Q: What does DFT (r2SCAN) give for tetragonal Mg3WPd12 (space group P4/mmm)?
A: The conventional cell volume is 241.8 Å³ and the number of formula units Z is 1.

Q: What does rev-vdW-DF2 give for monoclinic ZrMoSe4 (space group P2/m)?
A: The cell volume (Z = 1) is 132.0 Å³.

Q: What does r2SCAN+rVV10 give for C15 TaV2?
A: The volume of the conventional unit cell (Z = 8) is 355.2 Å³.

Task: estimate the DFT (r2SCAN) result for tetragonal LiPb2F5 (space group I41/a).
Answer: unit cell volume (32 atoms) 451.5 Å³ and volume per atom 14.11 Å³

Task: estimate the DFT (r2SCAN) result for triclinic Cu4Hg2Si2S4TeSe3 (space group P1).
Answer: unit-cell volume 343.1 Å³ and number of formula units Z 1

Task: estimate the DFT-PBEsol result for orthorhombic Li4CuNBr2 (space group Immm).
Answer: unit cell volume 269.7 Å³ and number of atoms in the cell 16

Q: What does SevenNet-0 (machine-learned potential) give for hexagonal Hf2Sn (space group P63/mmc)?
A: The unit-cell volume (6 atoms) is 131.2 Å³ and the volume per atom is 21.87 Å³.

Q: What does PET-MAD-S 1.6 (machine-learned potential) give for alpha-AlF3?
A: The conventional cell volume (hexagonal axes, Z = 6) is 257.2 Å³.

Q: What does hybrid DFT (HSE06) give for HfCuZn6 (space group P4/mmm)?
A: The cell volume V (Z = 1) is 121.2 Å³.

Task: estimate the PET-OMat-S (machine-learned potential) result for monoclinic MgCd3S2TeSe (space group Pm).
Answer: unit-cell volume 229.5 Å³ and number of formula units Z 1

Task: estimate the rev-vdW-DF2 result for monoclinic HfPtSe4 (space group P2/m).
Answer: unit cell volume (6 atoms) 142.1 Å³

Q: What does r2SCAN+U give for trigonal MnCl2 (space group P-3m1)?
A: The cell volume V is 271.4 Å³, the number of atoms in the cell is 12 and the volume per atom is 22.62 Å³.

Task: estimate the hybrid DFT (HSE06) result for rhombohedral RaNiCl6 (space group R-3m).
Answer: unit-cell volume (hexagonal axes) 625.5 Å³ and number of formula units Z 3

Task: estimate the DFT (r2SCAN) result for tetragonal Zr2Cu2Si2AsP (space group P4mm).
Answer: conventional cell volume 125.6 Å³ and number of atoms in the cell 8

Q: What does r2SCAN+rVV10 give for monoclinic PmP2O6Br (space group P21/c)?
A: The unit cell volume is 728.8 Å³ and the number of atoms in the cell is 40.

Task: estimate the r2SCAN+U result for triclinic TlSn2MoF8 (space group P-1).
Answer: cell volume 204.5 Å³ and number of atoms in the cell 12

Q: What does vdW-DF-C09 give for tetragonal Al3PSb2 (space group I-4m2)?
A: The cell volume is 317.4 Å³ and the number of formula units Z is 2.

Q: What does PET-OMAD-S+D3(BJ) (machine-learned potential) give for rhombohedral MgGeN2 (space group R3m)?
A: The unit cell volume (hexagonal axes, Z = 3) is 140.6 Å³.

Task: estimate the DFT-PBEsol result for tetragonal LiNbSe3 (space group P4mm).
Answer: cell volume 138.1 Å³, number of formula units Z 1 and volume per atom 27.61 Å³

Q: What does MACE-MPA-0 (machine-learned potential) give for hexagonal Nb12Al5SiC6 (space group P-62m)?
A: The unit cell volume is 350.7 Å³ and the number of atoms in the cell is 24.

Task: estimate the r2SCAN+rVV10 result for trigonal Ga8Se9 (space group P3m1).
Answer: cell volume (Z = 1) 413.1 Å³

Q: What does DFT (LDA) give for trigonal Zn2SeTe (space group P3m1)?
A: The conventional cell volume (4 atoms) is 98.24 Å³.

Task: estimate the DFT (r2SCAN) result for hexagonal NdCrGe3 (space group P63/mmc).
Answer: unit-cell volume (Z = 2) 192.7 Å³ and volume per atom 19.27 Å³

Task: estimate the MACE-MPA-0 (machine-learned potential) result for CaCu4Tl (space group F-43m).
Answer: unit-cell volume (24 atoms) 393.5 Å³